Computed values

CaPdAgIn (F-43m, No. 216) / r²SCAN / unit cell volume: 322.9 Å³ / number of atoms in the cell: 16
InAlGa2P3As (Pm, No. 6) / GFN1-xTB (tight binding) / unit cell volume: 184.0 Å³ / number of formula units Z: 1
HfGe5N8 (I-4) / r²SCAN / unit cell volume (Z = 2): 334.9 Å³ / volume per atom: 11.96 Å³
B-vanadium(V) oxide / r2SCAN+D3(BJ)-ATM / unit cell volume: 282.9 Å³ / number of formula units Z: 4
Sr15Ti16N32 (P4mm, No. 99) / PBEsol / unit cell volume: 909.7 Å³ / number of atoms in the cell: 63
WReO6 (Pmma, No. 51) / MACE-MPA-0 (machine-learned potential) / unit cell volume: 224.0 Å³ / number of formula units Z: 2
RbLiMgI4 (I-4, No. 82) / r²SCAN / unit cell volume: 602.8 Å³ / number of formula units Z: 2
ZnGeSbAs (I212121) / vdW-DF3-opt2 / unit cell volume (Z = 4): 411.7 Å³ / volume per atom: 25.73 Å³
Li2SnN2 (P-3m1, No. 164) / r²SCAN / unit cell volume: 49.95 Å³ / number of atoms in the cell: 5
K2Cd2STeSe (Cm, No. 8) / PBEsol / unit cell volume: 431.4 Å³ / number of atoms in the cell: 14 / volume per atom: 30.81 Å³
NiCu (P63/mmc) / PBEsol / unit cell volume: 43.08 Å³ / number of formula units Z: 2 / volume per atom: 10.77 Å³
theta-dinickel silicide (P63/mmc, No. 194) / LDA / unit cell volume (6 atoms): 61.80 Å³